Calculated properties

In2Ga3Al2As7 (R3m, rhombohedral) by PBEsol -> B_0 65 GPa
BiGa2S4 (P4/nnc, tetragonal) by r²SCAN -> B_0 25 GPa